Computed values

We ran CHGNet 0.3.0 (machine-learned potential) on LaFeO3 in Imma and found that its volume of the conventional unit cell is 250.6 Å³ and its number of formula units Z is 4.
When InAlN2 in R-3m, no. 166 is calculated with PET-OMAD-S (machine-learned potential), the volume of the conventional unit cell (hexagonal axes, 12 atoms) is 124.5 Å³.